DFT results

compound	space group	functional	remark	result
Hf1 Na6 O5	#107	r²SCAN	-	distance to the next valence band 0.38 eV
Ga7 Sn1 Sr2	#115	r²SCAN	-	mean Bader basin volume (Sr) 20.0 Å³; mean Bader basin volume (Ga) 22.2 Å³; mean Bader basin volume (Sn) 27.8 Å³
Lu3 O24 Y13	#5	r²SCAN	signs depend on the cell's orientation	electrons' part of the Pockels coefficient (r12) 0.05 pm/V; electrons' part of the Pockels coefficient (r32) -0.07 pm/V; electrons' part of the Pockels coefficient (r61) 0.05 pm/V; electrons' part of the Pockels coefficient (r43) -0.07 pm/V; electrons' part of the Pockels coefficient (r22) 0.02 pm/V; electrons' part of the Pockels coefficient (r41) 0.00 pm/V
Ba2EuCmO6	#225	r²SCAN	-	field gradient Vzz (Ba) -0.94 ×10²¹ V/m²; field gradient's asymmetry (Ba) 0.00; quadrupole coupling size (Ba) 5.38 MHz; highest NQR line (Ba) 2.69 MHz; field gradient Vzz (O) 4.18 ×10²¹ V/m²; field gradient's asymmetry (O) 0.00